Mg₂In (space group Immm, no. 71) by PET-OMat-S (machine-learned potential) => bulk modulus B 39 GPa
InAl3Ga3P4Sb3 (space group Cm) by PET-OMat-S+D3(BJ) (machine-learned potential) => bulk modulus B 63 GPa
Ag₃CrO₄Cl (space group P4/nmm, no. 129) by r2SCAN meta-GGA => bulk modulus B 67 GPa
(C₆H₈N₂)(C₆Br₂F₄) (space group P1̄, no. 2) by r2SCAN+rVV10 => bulk modulus B 14 GPa
Ti3C (space group P-6m2) by DFT (PBEsol) => bulk modulus B 137 GPa
V₂Mo₂Al₃ (space group R3̄m, no. 166) by r2SCAN meta-GGA => bulk modulus B 181 GPa
inverse spinel nickel manganite (space group Imma, no. 74) by r2SCAN+U => bulk modulus B 175 GPa [experiment: NiMn2O4 (Fd-3m): bulk modulus 206 GPa]
HfFeSn (space group P6̄2m, no. 189) by r2SCAN meta-GGA => bulk modulus B 124 GPa
ZrMoN₂ (space group Pnma, no. 62) by r2SCAN meta-GGA => bulk modulus B 291 GPa
Ruddlesden–Popper Sr3Ti2O7 (space group I4/mmm) by r2SCAN+U => bulk modulus B 154 GPa
WMn₄Ir (space group F4̄3m, no. 216) by r2SCAN meta-GGA => bulk modulus B 193 GPa
Nb₂IrGa (space group Pmmm, no. 47) by r2SCAN meta-GGA => bulk modulus B 213 GPa